Simulation summary

Q: What does r²SCAN give for rhombohedral MnCo5Ga4 (R-3m)?
A: The ΔEf is -0.21 eV atom⁻¹.

Task: estimate the r2SCAN+rVV10 result for HgCdS2 (Pmn21) (at 300 K).
Answer: phonon thermal conductivity along the a axis 1.2 W/m·K, b-direction phonon thermal conductivity kph 0.67 W/m·K and κph ∥ c 1.0 W/m·K

Q: What does optB86b-vdW give for orthorhombic SrPdRuGe2 (F222)?
A: The volume is 19.4 Å^3/atom.

Task: estimate the r²SCAN result for monoclinic Ca2Pt2Au (C2/c).
Answer: ε2^inter(3 eV) 11 and ε2^inter(5 eV) 7.2

Q: What does r2SCAN+rVV10 give for Sb2Si3O9 (P63/m)?
A: The per-atom electron population of the occupied O(2p) states is 5.1 and the centre of gravity of the occupied O 2p states with respect to the top of the valence band is -3.61 eV.

Task: estimate the r2SCAN shifted to the HSE06 gap result for orthorhombic YAgO2 (Pnma).
Answer: index of refraction for a-polarized light (589 nm) 2.29, index of refraction along b at a wavelength of 589 nm 2.27 and refractive index nc at 589 nm 2.21

Q: What does r2SCAN + spin-orbit coupling give for monoclinic Na4CoPd3O8 (C2/m)?
A: The magnetic anisotropy constant K is 0.27 MJ/m³, the magneto-crystalline anisotropy energy E_MCA is 0.31 meV per magnetic atom and the magnetization due to electron spin is 0.06 T.

Task: estimate the r²SCAN result for Remeika phase Sm3Rh4Sn13.
Answer: per-atom electron population of the occupied Sn(5p) states 2.5 and Sn 5p-band center vs. EF (occupied states) -3.30 eV

Task: estimate the HSE06+BSE result for tetragonal Cs2InCl5 (P4/mmm) ([100] axis strained uniaxially by +1%).
Answer: EB of the lowest-lying direct exciton 1.375 eV and n(589 nm) with excitonic effects 1.785

Q: What does r²SCAN give for orthorhombic BaIn3Sn (Imm2)?
A: The ΔEf is -0.47 eV atom⁻¹.

Task: estimate the HSE06 result for orthorhombic CaCoSnO4 (Imma).
Answer: highest Co on-site moment magnitude within atom-centered spheres 2.65 Bohr magnetons

Task: estimate the r2SCAN + spin-orbit coupling result for electrons in orthorhombic Ba2MgBi2 (Ibam) (remark: The undoped crystal's own electrons and holes change the coefficient by 10 μV/K or more up to 10¹⁸ per cm³ at 600 K and up to 10¹⁹ at 900 K, and the second set's often at heavier doping and lower temperature too. Those values hang on the gap, and on giving electrons and holes the same relaxation time. r2SCAN usually makes a gap too narrow. HSE06 gives these bands a gap of 0.51 eV).
Answer: thermopower at 900 K for a doping level of 1e+18 cm⁻³ -35 μV/K, thermopower at 900 K for a doping level of 1e+19 cm⁻³ -212 μV/K, thermopower at 900 K for a doping level of 1e+20 cm⁻³ -266 μV/K and thermopower at 900 K for a doping level of 1e+21 cm⁻³ -119 μV/K

Task: estimate the r2SCAN+U result for YUCl6 (R-3).
Answer: electron density-of-states effective mass 5.7 m0, NC (300 K) 3.4e+20 per cm³, spacing of the two lowest conduction bands in the spin channel of the CBM 0.06 eV, absolute energy difference between the majority- and minority-spin conduction band edges 0.21 eV, hole density-of-states effective mass 33 m0 and valence-band effective DOS at room temperature 4.7e+21 per cm³

Task: estimate the LDA result for orthorhombic InGe2Te3 (Immm).
Answer: density of states within about 0.2 eV of the Fermi energy 0.344 states/eV per atom

Q: What does r²SCAN give for AgHg2TlTe4 (I-42m)?
A: The lowest optical phonon frequency at Γ (imaginary shown as negative) is 21.48 cm⁻¹, the mean phonon thermal conductivity κph at a temperature of 300 K is 1.009 W/m·K, the κph(300 K) perpendicular to the c axis is 1.039 W/m·K, the κL,c(300 K) is 0.949 W/m·K and the mean phonon thermal conductivity κph at room temperature, excluding phonon-isotope scattering is 1.011 W/m·K.

Task: estimate the HSE06 result for a Sr dopant on a La site adjacent to a Sr dopant on a La site in rhombohedral LaAlO3 (R-3c).
Answer: binding energy (Sr_La⁰ + Sr_La⁰ ⇌ (Sr_La-Sr_La)⁰, positive means attraction) 0.29 eV

Task: estimate the r2SCAN+rVV10 with HSE06 band edges result for a Mg dopant on an In site in tetragonal In2Se2S (I41md) (remark: further charges may be stable).
Answer: zero-phonon line (ZPL) for electron capture at q = 0 1.61 eV, lattice reorganization energy λ (e⁻ capture, initial q = 0) 0.84 eV, mean phonon energy ħω for electron capture at q = 0 19 meV, lower bound to the Huang-Rhys S factor for electron capture at a centre in charge state 0 42.9, classical NMP barrier (e⁻ capture, initial charge state 0) 0.18 eV and Eem (radiative e⁻ capture, initial charge 0) 0.78 eV

Q: What does r2SCAN+rVV10 give for triclinic C17H16BrClN2Pt (P-1)?
A: The Cl quadrupolar coupling magnitude is 30.9 MHz and the highest-frequency Cl NQR line is 15.5 MHz.

Q: What does r2SCAN+rVV10 give for monoclinic C10H12CdN2O8S2 (P21/c)?
A: The convex hull distance ΔE_hull is 209 meV atom⁻¹, the cohesive energy (E_coh) is 4.68 eV atom⁻¹ and the calculated density is 2.18 g/cm³.

Q: What does HSE06 give for orthorhombic AgZn4Pd2AuO8 (Pmmm)?
A: The calculated density is 7.34 g/cm³ and the E_compound − E_competing phases is 41 meV atom⁻¹.

Task: estimate the r²SCAN result for tetragonal La2PtCu3Ge4 (P-4m2).
Answer: computed Eg^SOC 0.00 eV

Task: estimate the r²SCAN result for monoclinic Sr2Pd2Ag3 (C2/m).
Answer: absorption cross section per particle volume (C_abs/V) for a small sphere immersed in water, 400 to 700 nm 28 μm²/μm³ and absorption cross section per particle volume (C_abs/V) for a small sphere immersed in water, 700 to 1350 nm 8.2 μm²/μm³

Q: What does r²SCAN give for orthorhombic Mg3Pd2Sn3 (Cmcm)?
A: The absorption cross section per particle volume (C_abs/V) for a small sphere immersed in water, 400 to 700 nm is 16 μm²/μm³ and the absorption cross section per particle volume (C_abs/V) for a small sphere immersed in water, 700 to 1350 nm is 5.1 μm²/μm³.

Q: What does r²SCAN give for tetragonal La6AuIn (I4/mmm)?
A: The plasma frequency is 2.95 eV, the r.m.s. Fermi speed is 3.15 ×10⁵ m/s, the figure of merit ρ0λ is 19.4 ×10⁻¹⁶ Ω m², the minimum plasma frequency is 2.72 eV, the max. plasma freq. is 3.05 eV and the ρλ product along the best axis is 17.4 ×10⁻¹⁶ Ω m².